Sr2AgRuO6 in R3 by DFT-r2SCAN → K/G 3.27, v_l 4.87 km s⁻¹, transverse acoustic velocity 2.27 km s⁻¹, average sound speed v_avg 2.56 km s⁻¹, Debye characteristic temperature 322 K, minimum lattice thermal conductivity 0.94 W/m·K
Ca8Ga2Sn in C2/m, no. 12 by DFT-r2SCAN → gallium site moment -0.05 Bohr magnetons, tin site moment -0.05 Bohr magnetons